{"formula": "GaAl₂Sb₃", "sg": "Cc", "case": "antimony antisite on the aluminum site (Sb_Al), site 4a at 0.0 0.42 1.0", "xc": "HSE06", "charge-state transition level (−/2−) referenced to the VBM [eV]": 1.58, "charge-state transition level (−/2−) under the CBM [eV]": 0.00}
{"formula": "hafnium oxide", "sg": "Pca2₁", "case": "carbon on the hafnium site (C_Hf)", "xc": "DD-RSH-CAM", "charge-state transition level (3−/4−) referenced to the VBM [eV]": 5.94, "charge-state transition level (3−/4−) under the CBM [eV]": 1.24}
{"formula": "Zn₂VN₃", "sg": "Cmc2₁", "case": "carbon on the nitrogen site (C_N), site 4a at 0 0.35 0.85", "xc": "r2SCAN with HSE06 band edges", "charge-state transition level (0/−) referenced to the VBM [eV]": 0.94, "charge-state transition level (0/−) under the CBM [eV]": 1.41}
{"formula": "Sr5Ti2N6", "sg": "C2/c", "case": "interstitial N", "xc": "r2SCAN with HSE06 band edges", "charge-state transition level (+/0) referenced to the VBM [eV]": 0.67, "charge-state transition level (+/0) under the CBM [eV]": 1.92, "charge-state transition level (0/−) referenced to the VBM [eV]": 1.62, "charge-state transition level (0/−) under the CBM [eV]": 0.97, "charge-state transition level (−/3−) referenced to the VBM [eV]": 2.22, "charge-state transition level (−/3−) under the CBM [eV]": 0.37}
{"formula": "Sr3(BO3)P", "sg": "P63/mmc", "case": "N on O's site", "xc": "r2SCAN with HSE06 band edges", "remark": "further charges may be stable", "charge-state transition level (0/−) referenced to the VBM [eV]": 1.07, "charge-state transition level (0/−) under the CBM [eV]": 1.84}
{"formula": "calcium orthostannate", "sg": "Pbam", "case": "vacancy on the oxygen sublattice (V_O), site 4g at 0.23 0.05 0", "xc": "DD-RSH-CAM", "remark": "further charges may be stable", "charge-state transition level (2+/+) referenced to the VBM [eV]": 3.92, "charge-state transition level (2+/+) under the CBM [eV]": 2.04, "charge-state transition level (+/0) referenced to the VBM [eV]": 4.22, "charge-state transition level (+/0) under the CBM [eV]": 1.74}
{"formula": "orthorhombic bismuth selenide", "sg": "Pnma", "case": "vacancy on the selenium sublattice (V_Se), site 4c at 0.22 0.25 0.3", "xc": "r2SCAN+rVV10 with HSE06 band edges", "remark": "further charges may be stable", "charge-state transition level (2+/0) referenced to the VBM [eV]": 1.18, "charge-state transition level (2+/0) under the CBM [eV]": 0.35}
{"formula": "cation-ordered rock-salt lithium orthoniobate", "case": "magnesium on the lithium site (Mg_Li)", "xc": "HSE06", "remark": "further charges may be stable", "charge-state transition level (+/0) referenced to the VBM [eV]": 4.64, "charge-state transition level (+/0) under the CBM [eV]": 1.00, "charge-state transition level (0/−) referenced to the VBM [eV]": 4.83, "charge-state transition level (0/−) under the CBM [eV]": 0.81}